Q: What does DFT (r2SCAN) give for PdMn2VP2 (Pmc21)?
A: The unit cell volume (Z = 2) is 164.5 Å³.

Q: What does SevenNet-l3i5 (machine-learned potential) give for CoMn2 (P-3m1) (remark: doubtful)?
A: The unit cell volume (Z = 2) is 66.61 Å³.

Task: estimate the DFT (PBEsol) result for LaIr2Ga2 (P4/nmm).
Answer: unit cell volume (Z = 2) 185.5 Å³

Task: estimate the PET-OMAD-S (machine-learned potential) result for PtHfSi (F-43m).
Answer: volume of the unit cell (12 atoms) 220.4 Å³

Q: What does DFT (PBEsol) give for AuBaGe (Imm2)?
A: The unit-cell volume is 297.4 Å³ and the number of formula units Z is 4.

Task: estimate the r2SCAN+rVV10 result for SrCsAsBr6 (P312).
Answer: volume of the unit cell (9 atoms) 367.0 Å³ and volume per atom 40.78 Å³

Q: What does vdW-DF give for PtSnHfSe6 (P312)?
A: The conventional cell volume is 254.6 Å³ and the number of formula units Z is 1.

Q: What does rev-vdW-DF2 give for LiH2I (P21/m)?
A: The conventional cell volume is 161.2 Å³ and the number of formula units Z is 2.

Task: estimate the DFT (PBEsol) result for MgCaSe2 (R-3m).
Answer: cell volume (hexagonal axes, Z = 3) 272.0 Å³ and volume per atom 22.67 Å³

Q: What does MACE-MPA-0 (machine-learned potential) give for NdLaCo10 (Pmmm)?
A: The volume of the unit cell is 173.4 Å³ and the number of formula units Z is 1.

Q: What does DFT (r2SCAN) give for Sc3As2S (Immm)?
A: The unit cell volume (Z = 2) is 235.1 Å³.

Task: estimate the hybrid DFT (HSE06) result for PtMgSi (F-43m).
Answer: unit-cell volume (12 atoms) 208.4 Å³ and volume per atom 17.36 Å³

Q: What does DFT (r2SCAN) give for Sn2MgO3 (Pnma)?
A: The unit cell volume (24 atoms) is 375.8 Å³.

Task: estimate the PET-MAD-S 1.6 (machine-learned potential) result for alpha-PbO2-type SnO2.
Answer: unit cell volume (Z = 4) 142.5 Å³ and volume per atom 11.87 Å³

Task: estimate the DFT (PBEsol) result for C15 Co2Ti (Fd-3m).
Answer: unit-cell volume (Z = 8) 280.3 Å³

Q: What does r2SCAN+rVV10 give for HfNCl (P4/nmm)?
A: The unit cell volume is 100.7 Å³ and the number of formula units Z is 2.

Q: What does r2SCAN+rVV10 give for IrRuNa2O6 (P-1)?
A: The unit-cell volume is 243.6 Å³ and the number of formula units Z is 2.

Task: estimate the hybrid DFT (HSE06) result for Bi4Mg4Rb2KCs (I4mm).
Answer: conventional cell volume 872.5 Å³, number of formula units Z 2 and volume per atom 36.35 Å³

Q: What does r2SCAN+SOC give for TaNbCN (R3m)?
A: The unit cell volume (hexagonal axes) is 132.4 Å³ and the number of formula units Z is 3.

Q: What does r2SCANh give for SiTeS (C2/m)?
A: The unit cell volume is 397.1 Å³ and the number of formula units Z is 4.

Task: estimate the DFT (r2SCAN) result for ferroelectric LiTaO3 (R3c).
Answer: unit cell volume (hexagonal axes, Z = 6) 315.3 Å³

Task: estimate the DFT (r2SCAN) result for Zn3IrCa2 (P63/mmc).
Answer: unit cell volume (Z = 2) 222.5 Å³

Task: estimate the r2SCAN+rVV10 result for IrScS3 (P-1).
Answer: unit cell volume (60 atoms) 1148 Å³

Q: What does DFT (r2SCAN) give for GaZnTi2 (P4/mmm)?
A: The volume of the unit cell is 62.16 Å³ and the number of formula units Z is 1.

Q: What does optB86b-vdW give for MnB4 (P21/c)?
A: The unit-cell volume is 144.2 Å³ and the number of formula units Z is 4.

Task: estimate the CHGNet 0.3.0 (machine-learned potential) result for VCuF6 (R-3).
Answer: conventional cell volume (hexagonal axes, 24 atoms) 322.4 Å³

Task: estimate the DFT (r2SCAN) result for cubic NiP2 (Pa-3).
Answer: unit cell volume 161.0 Å³ and number of atoms in the cell 12

Q: What does PET-OMat-S (machine-learned potential) give for Sc4AlN5 (R-3m)?
A: The unit-cell volume (hexagonal axes) is 327.5 Å³ and the number of atoms in the cell is 30.

Task: estimate the r2SCAN+rVV10 result for NaSbI4 (C2/m).
Answer: conventional cell volume (12 atoms) 463.9 Å³ and volume per atom 38.66 Å³

Q: What does DFT (PBE) give for Al2CuAg (Fm-3m)?
A: The cell volume (Z = 4) is 246.0 Å³.

Task: estimate the r2SCAN+U+rVV10 result for Fe3OCl6 (Amm2).
Answer: volume of the conventional unit cell 468.0 Å³ and number of atoms in the cell 20

Task: estimate the vdW-DF result for ZrCaO3 (Amm2).
Answer: conventional cell volume 148.2 Å³, number of atoms in the cell 10 and volume per atom 14.82 Å³